Calculated properties

According to r²SCAN + SOC, CoP<sub>2</sub> (P2<sub>1</sub>/c, monoclinic) (remark: The undoped crystal's own electrons and holes change the coefficient by 10 μV/K or more up to 10¹⁹ per cm³ at 600 K and up to 10²⁰ at 900 K, and the second set's often at heavier doping and lower temperature too. Those values hang on the gap, and on giving electrons and holes the same relaxation time. r2SCAN usually makes a gap too narrow. HSE06 gives these bands a gap of 0.77 eV) has a undoped conductivity over relaxation time (300 K) of 0.00011 ×10¹⁸ per Ω m s, a undoped conductivity over relaxation time (600 K) of 0.072 ×10¹⁸ per Ω m s and a undoped conductivity over relaxation time (900 K) of 0.81 ×10¹⁸ per Ω m s.